Computed values

monoclinic ordered RuAs0.5P1.5 [Pm]
functional: r2SCAN meta-GGA
remark: signs depend on the cell's orientation
lattice contribution to the linear electro-optic coefficient r11: -0.31 pm/V
lattice contribution to the linear electro-optic coefficient r21: -0.62 pm/V
lattice contribution to the linear electro-optic coefficient r33: -0.25 pm/V
lattice contribution to the linear electro-optic coefficient r31: -0.39 pm/V
lattice contribution to the linear electro-optic coefficient r62: -0.15 pm/V
lattice contribution to the linear electro-optic coefficient r13: -0.26 pm/V

orthorhombic gallium(III) phosphate [C2221], holes in the valence band
functional: HSE06 with spin–orbit coupling
remark: The holes are so heavy that they may hop rather than move in bands, which the calculation assumes
maximum PF/τ at 300 K: 17 ×10¹⁰ W/(m K² s)
maximum PF/τ at 600 K: 18 ×10¹⁰ W/(m K² s)
maximum PF/τ at 900 K: 16 ×10¹⁰ W/(m K² s)

hexagonal Y6NiSn2 [P-62m]
functional: r2SCAN meta-GGA
site-projected magnetic moment of Ni: 0.15 Bohr magnetons
site-projected magnetic moment of Sn: -0.06 Bohr magnetons

arsenolamprite (arsenic)
functional: HSE06 with spin–orbit coupling
undoped Seebeck coefficient α at 300 K (scattering rate ∝ DOS): -259 μV K⁻¹
undoped Seebeck coefficient α at 600 K (scattering rate ∝ DOS): -153 μV K⁻¹
undoped Seebeck coefficient α at 900 K (scattering rate ∝ DOS): -98 μV K⁻¹

monoclinic CrCo5 [C2/m], (100)-oriented surface, 3.7 Å thick film
functional: PBEsol+SOC
remark: doubtful
near-Fermi-level density of states (DOS, window half-width ≈ 0.2 eV): 1.786 states/eV per atom
largest on-site spin moment: 1.549 Bohr magnetons
maximum absolute m_orb over all atomic sites: 0.085 Bohr magnetons

trigonal lanthanum oxyselenide [P-3m1]
functional: r2SCAN shifted to the HSE06 gap
optical absorption edge at 1 μm⁻¹ (direct transitions only): 3.97 eV
calculated excess of the optical onset over the energy gap: 0.59 eV
optical absorption edge at 10 μm⁻¹ (direct transitions only): 4.33 eV
direct-transition absorption coefficient α(589 nm): 0.00 per μm
theoretical maximum power conversion efficiency of a 0.5 μm thick solar cell from direct absorption: 0.1 %

monoclinic V9Ir [C2/m], (100)-oriented surface, 18.0 Å thick film
functional: r2SCAN meta-GGA
remark: doubtful: it includes the strain energy of another functional's geometry
surface energy γ: 3.42 J m-2

monoclinic Ca3Ce2PuN6 [C2/m]
functional: r2SCAN shifted to the HSE06 gap
long-wavelength refractive index: 2.79
electronic dielectric constant: 7.79
index of refraction n for 589 nm light: 3.30
birefringence Δn at long wavelengths: 0.395
birefringence at 589 nm: 0.623
optical absorption edge at 1 μm⁻¹ (direct transitions only): 1.88 eV

rhombohedral Ti2W5 [R-3m]
functional: r2SCAN meta-GGA
lightness in the CIE L*a*b* color space: 80
a*: 0.00
b*: 4
C*ab: 4

zinc-blende GaP [F-43m], Zn on Ga's site next to Zn on Ga's site
functional: HSE06 hybrid DFT
net magnetic moment of the defect with charge 0: 0 Bohr magnetons
net magnetic moment of the defect with charge -1: 1 Bohr magnetons
net magnetic moment of the defect with charge -2: 0 Bohr magnetons

hexagonal Zr3Ir2PtZn3 [P-62m]
functional: r2SCAN meta-GGA
average net Bader charge per Zr atom: 1.71 e
average net Bader charge per Ir atom: -1.94 e
average net Bader charge per Pt atom: -1.46 e
average net Bader charge per Zn atom: 0.07 e

I4/mcm Hf2Ge(211) on C2/m AlNbO4(001)
functional: r2SCAN+rVV10
shortest nearest-neighbour distance across the interface: 2.06 angstrom
interface dipole: 0.57 eV

orthorhombic HgSnSe [Cmme]
functional: r2SCAN+rVV10
interband imaginary permittivity ε″ at 3 eV: 20
interband imaginary permittivity ε″ at 5 eV: 4.9

Na3LaU2Se6 [C2/m]
functional: r2SCAN+rVV10
abs(m_spin) on U (SOC): 2.51 Bohr magnetons
net spin magnetic moment including spin–orbit interaction: 5.78 μB per formula unit

orthorhombic Tl2PdSe2 [Pbam]
functional: Meep, on r2SCAN+rVV10
wire-grid polarizer extinction ratio at 365 nm: 29.4 dB
wire grid polarizer transmission (365 nm): 65 %

tetragonal NaGaGeSe4 [I-4]
functional: r2SCAN+rVV10
calculated band-gap energy: 2.35 eV